scheelite CaWO4: theory against experiment

Heat capacity at 300 K. Calculations give 114.6 J/(K mol CaWO4) with GGA-PBEsol, 114 J/(K mol CaWO4) with r2SCAN+U, quasi-harmonic to first order, at constant pressure, with the electrons' part, if any, 113.6 J/(K mol CaWO4) with r²SCAN, 115 J/(K mol CaWO4) with PET-OMAD-S (machine-learned potential), 114 J/(K mol CaWO4) with r2SCAN, quasi-harmonic to first order, at constant pressure and 115.2 J/(K mol CaWO4) with PBEsol, quasi-harmonic to first order, at constant pressure, with the electrons' part, if any. Measurements give 113.3 J/(mol K) (heat capacity, tetragonal, 293 K).

Young's modulus. Calculations give 93.8 GPa with vdW-DF2, 84.4 GPa with GGA-PBE, 96.3 GPa with optB88-vdW, 97.7 GPa with rVV10, 102 GPa with r2SCANh, 91.4 GPa with B3LYP, 93.6 GPa with PBE0, 103 GPa with r2SCAN+rVV10, 92.8 GPa with HSE, 99.9 GPa with r²SCAN, 77.07 GPa with GGA-PBEsol, 83.5 GPa with AM05, 99.5 GPa with HSE06+D3 and 91.9 GPa with PBE+D3. In the lab it is 96 GPa.

Shear modulus. Calculations give 37.4 GPa with rVV10, 31.7 GPa with AM05, 36.2 GPa with vdW-DF2, 35.8 GPa with optB86b-vdW, 36 GPa with PBE0, 35.7 GPa with HSE, 39.3 GPa with r2SCANh, 32.3 GPa with GGA-PBE, 32.6 GPa with revTPSS, 33 GPa with BEEF-vdW, 38.8 GPa with SCAN, 28.71 GPa with GGA-PBEsol, 38 GPa with r²SCAN and 33.9 GPa with vdW-DF-cx. In the lab it is 37.41 GPa (tetragonal, 293 K, Hill average of single-crystal elastic constants), 37.18 GPa (tetragonal, 295 K, Hill average of measured adiabatic single-crystal elastic constants), 37.23 GPa (tetragonal, 293 K, Hill average of single-crystal elastic constants) and 37.4 GPa (scheelite, single crystal, 298 K, isotropic average).